Computed values

Ca5Al6O14 (space group #36), (100) slab, terminated by CaAl2O4 over 2 O, from the bulk band edges
functional: DFT-r2SCAN
surface EA: 1.9 eV

Ba3Ti2S7 (space group #139), (101) slab, terminated by a half-occupied layer of S over TiS, S and Ba, from the bulk band edges
functional: DFT-HSE06
surface EA: 5.1 eV